BEEF-vdW run on BaSrMgZnN (Pmmm) finished: cell volume V = 400.1 Å³, number of formula units Z = 3